{"formula": "Ni2 O15 V8", "sg": "C2/c", "xc": "HSE", "sizes of the largest moments within atomic spheres (Ni) [μB]": 1.66, "sizes of the largest moments within atomic spheres (V) [μB]": 1.51}
{"formula": "Ag5 Cl1 Se2", "sg": "C2/m", "xc": "GGA-PBEsol", "remark": "doubtful: it relaxed to a cell whose proportions differ from the given one's by over 8%", "energy of formation [eV/atom]": -0.10}